Calculated properties

| Formula | Symmetry | Case | Functional | Remark | Result |
|---|---|---|---|---|---|
| AgHgPS3 | Cc, no. 9 | - | r²SCAN | - | electron density of states mass 0.58 m_e; effective density of conduction states at 300 K 1.1e+19 per cm³; distance to the next conduction band 1.07 eV; hole mass 1.6 m_e; hole density of states mass 2.8 m_e; effective density of valence states at 300 K 1.2e+20 per cm³ |
| Rb2TlYCl6 | P21/c, no. 14 | - | HSE | - | computed band gap 5.3 eV |
| Cd2SeS | P3m1, no. 156 | In_{Cd}, 1b position, (x, y, z) = (1/3, 2/3, 0.48), growth chemical potentials giving the defect its lowest E_form | r2SCAN+rVV10 with HSE06 band edges | - | formation energy with Fermi level at valence band top (charge +1) -1.37 eV; formation energy with Fermi level at valence band top (charge 0) 0.34 eV |
| Sr11Re4O24 | I41/a, no. 88 | - | r²SCAN | - | nearest neighbours (Re–O) 1.86 Å; nearest neighbours (Sr–O) 2.37 Å |
| Co3O4 | Fd-3m, no. 227 | - | r²SCAN | - | magnetic moment 0.0 μB/atom |
| Al–Hf–Si–O glass (20.2 at.% Al, 12.8 at.% Hf, 3.7 at.% Si and 63.3 at.% O) | - | - | r2SCAN+rVV10 | a learned potential made the glass | Cahill-Pohl minimum thermal conductivity at 300 K 1.2 W/(m K); Cahill-Pohl minimum thermal conductivity at high temperature 1.4 W/(m K); longitudinal speed of sound 6.00 km/s; transverse speed of sound 3.22 km/s |
| Ba3Fe2O5Te | P4/mmm, no. 123 | - | r²SCAN | - | mean phonon frequency (Ba) 106 cm-1; mean phonon frequency (Fe) 226 cm-1; mean phonon frequency (O) 338 cm-1; mean phonon frequency (Te) 94 cm-1 |
| MgC2O4 | P21/c | Li substituting for Mg, 1 in 4 | r²SCAN | - | net spin moment of the cell 1 μB; largest spin moment on one atom 0.123 μB |